First-principles data

Formula & Symmetry & Method & Remark & Result \\
\hline
P41212 MgAs4(101) on P63mc BeO(10-10) & - & r²SCAN+rVV10 & - & work of separation 0.701 J/m²; shortest distance across 1.99 Å; interface dipole 0.123 eV \\
Ba2ScPt4Ga3 & P-4m2 & DFT-r2SCAN & - & nearest neighbours (Pt–Ga) 2.55 Å; nearest neighbours (Sc–Pt) 2.69 Å; nearest neighbours (Ba–Ga) 3.41 Å \\
Er2Mn2O7 & Fd-3m & r²SCAN+U & - & mean spins with what they induce (Mn) 3 μB \\
orthorhombic Rb2LiAlBi2 & Ibam, #72 & r²SCAN+SOC & The undoped crystal's own electrons and holes change the coefficient by 10 μV/K or more up to 10¹⁸ per cm³ at 600 K and up to 10¹⁹ at 900 K, and the second set's often at heavier doping and lower temperature too. Those values hang on the gap, and on giving electrons and holes the same relaxation time. r2SCAN usually makes a gap too narrow. HSE06 gives these bands a gap of 0.55 eV & undoped Seebeck coefficient (300 K) -499 μV/K; undoped Seebeck coefficient (600 K) -65 μV/K \\
SnSe2 & Fd-3m & HSE06+SOC & - & undoped Seebeck coefficient with scattering by density of states (600 K) -761 μV/K; undoped Seebeck coefficient with scattering by density of states (900 K) -520 μV/K \\
triclinic NSe2 & P1, #1 & r²SCAN+rVV10 & - & nearest neighbours (N–N) 1.09 Å; nearest neighbours (Se–Se) 2.31 Å \\
tetragonal In3Sn & I4/mmm, #139 & optB88-vdW & doubtful & density of states within about 0.2 eV of the Fermi level 0.469 states/eV per atom \\
hexagonal ErCuGe & P63/mmc, #194 & PET-OMat-S (machine-learned potential) & - & lowest optical phonon at the zone centre (negative if imaginary) -72.57 cm⁻¹ \\